Calculated properties

r2SCAN+rVV10 gives In(101)/Ni₂B(101) an interfacial separation of 1.69 angstrom. r2SCAN meta-GGA predicts that BaHfS3 (Pnma) has an average QTAIM atomic volume of Ba of 26.2 Å³, an average QTAIM atomic volume of Hf of 12.2 Å³ and an average QTAIM atomic volume of S of 28.3 Å³. r2SCAN meta-GGA predicts that Sr2RuGaN (P4/mmm) has a shortest Ru–N bond length of 1.90 angstrom, a shortest Sr–N bond length of 2.69 angstrom and a shortest Sr–Ga bond length of 3.29 angstrom. r2SCAN with HSE06 band edges predicts that a chlorine-on-sulfur substitution in TaAgS₃ (Cmcm) (site 4c at 0 0.9 0.25, in the growth that favours it most) has a defect formation energy at mid-gap of 1.02 eV. HSE12 predicts that the (100) surface plane of Sn₂AuPdLa (P4/nmm) (9.2 Å film) (remark: doubtful: it includes the strain energy of another functional's geometry) has a surface energy σ of 1.02 J/m². r2SCAN meta-GGA gives PtIr₅ (Cmmm) a NN Ir–Ir separation of 2.66 angstrom and a shortest Ir–Pt bond length of 2.73 angstrom. r2SCAN+U predicts that CrCaO₃ (C2/c) has a shortest Cr–O bond length of 1.88 angstrom and a shortest Ca–O bond length of 2.34 angstrom. r2SCAN+U and HSE06 predicts that tapiolite Ta₂FeO₆ has a frequency of the most intense IR-active phonon of 213 cm^-1, a maximum IR mode intensity of 4119 km/mol, a summed IR intensity ΣI_IR of 13723 km/mol and a highest LO frequency of the IR-active modes of 876 cm^-1. r2SCAN meta-GGA gives Pb₄GeS₂Se₃ (R3̄m) an E_f of -0.56 eV/atom. HSE06 hybrid DFT predicts that NiCu₄S₄ (I4̄2m) has a max. abs. magnetic moment per Ni atom (within atomic spheres) of 1.28 Bohr magnetons. r2SCAN+U gives Nb₃VP₆O₂₄ (P1) an E_f of -2.70 eV/atom. r2SCAN meta-GGA predicts that HgSb₂SeSCl₂ (Cm) has a median energy of optical transitions of 4.245 eV.